First-principles data

r2SCAN+rVV10 gives Cm$_{4}$Po$_{3}$S$_{4}$ [C2/m, #12] an electron density of states mass of 2.3 m_e, an effective density of conduction states at 300 K of 8.6e+19 per cm³, a distance to the next conduction band of its spin of 0.52 eV, a hole mass of 0.43 m_e, a hole density of states mass of 1.3 m_e and an effective density of valence states at 300 K of 3.6e+19 per cm³.
r2SCAN+U+rVV10 predicts that potassium hexachloromolybdate(III) [P2$_{1}$/c, #14] has an electron density of states mass of 4.6 m_e, an effective density of conduction states at 300 K of 2.5e+20 per cm³, a distance to the next conduction band of its spin of 0.06 eV, a hole mass of 14 m_e, a hole density of states mass of 7.5 m_e and an effective density of valence states at 300 K of 5.2e+20 per cm³.
r2SCAN+rVV10 predicts that RbK3Na2As2 [P3m1] has an electron density of states mass of 0.15 m_e, an effective density of conduction states at 300 K of 1.5e+18 per cm³, a distance to the next conduction band of 2.08 eV, a hole mass of 2.8 m_e, a hole density of states mass of 4.3 m_e and an effective density of valence states at 300 K of 2.2e+20 per cm³.
r2SCAN+rVV10 gives Rb$_{3}$KAg$_{2}$P$_{2}$ [Pm, #6] an electron density of states mass of 0.48 m_e, an effective density of conduction states at 300 K of 8.5e+18 per cm³, a distance to the next conduction band of 0.34 eV, a hole mass of 3.9 m_e, a hole density of states mass of 4.3 m_e and an effective density of valence states at 300 K of 2.3e+20 per cm³.
r2SCAN+U gives FrCr(CO$_{3}$)$_{2}$ [R$\bar{3}$, #148] an electron density of states mass of 6.6 m_e, an effective density of conduction states at 300 K of 4.3e+20 per cm³, a distance to the next conduction band of its spin of 0.37 eV, a distance to the conduction bottom of the other spin of 0.70 eV, a hole mass of 6.1 m_e and a hole density of states mass of 12 m_e.
r2SCAN predicts that Ge$_{2}$Nb$_{2}$O$_{7}$ [P2$_{1}$, #4] has an electron density of states mass of 2.8 m_e, an effective density of conduction states at 300 K of 1.2e+20 per cm³, a distance to the next conduction band of 0.11 eV, a hole mass of 3.4 m_e, a hole density of states mass of 3.0 m_e and an effective density of valence states at 300 K of 1.3e+20 per cm³.
r2SCAN gives Cu$_{3}$NbSe$_{3}$S [R3m, #160] an electron density of states mass of 2.5 m_e, an effective density of conduction states at 300 K of 1e+20 per cm³, a distance to the next conduction band of 0.49 eV, a hole mass of 0.89 m_e, a hole density of states mass of 1.0 m_e and an effective density of valence states at 300 K of 2.7e+19 per cm³.
r2SCAN+rVV10 predicts that Cd2O(OH)2 [P-3m1] has an electron density of states mass of 0.27 m_e, an effective density of conduction states at 300 K of 3.5e+18 per cm³, a distance to the next conduction band of 3.31 eV, a hole mass of 2.3 m_e, a hole density of states mass of 7.8 m_e and an effective density of valence states at 300 K of 5.5e+20 per cm³.
r2SCAN+rVV10 predicts that MgNpCl$_{6}$ [R$\bar{3}$, #148] has an electron density of states mass of 7.1 m_e, an effective density of conduction states at 300 K of 4.8e+20 per cm³, a distance to the next conduction band of its spin of 0.02 eV, a distance to the conduction bottom of the other spin of 0.60 eV, a hole mass of 13 m_e and a hole density of states mass of 15 m_e.
r2SCAN predicts that Na$_{2}$InCrS$_{4}$ [P2/m, #10] has an electron density of states mass of 2.0 m_e, an effective density of conduction states at 300 K of 7e+19 per cm³, a distance to the next conduction band of its spin of 0.31 eV, a hole mass of 1.2 m_e, a hole density of states mass of 3.0 m_e and an effective density of valence states at 300 K of 1.3e+20 per cm³.
r2SCAN+rVV10 gives C$_{21}$H$_{15}$BrO [Cc, #9] an electron density of states mass of 3.9 m_e, an effective density of conduction states at 300 K of 1.9e+20 per cm³, a distance to the next conduction band of 0.23 eV, a hole mass of 48 m_e, a hole density of states mass of 21 m_e and an effective density of valence states at 300 K of 2.3e+21 per cm³.
r2SCAN+rVV10 predicts that Fr4ZnP2 [R-3m] has an electron density of states mass of 0.24 m_e, an effective density of conduction states at 300 K of 2.9e+18 per cm³, a distance to the next conduction band of 1.41 eV, a hole mass of 1.2 m_e, a hole density of states mass of 2.3 m_e and an effective density of valence states at 300 K of 8.7e+19 per cm³.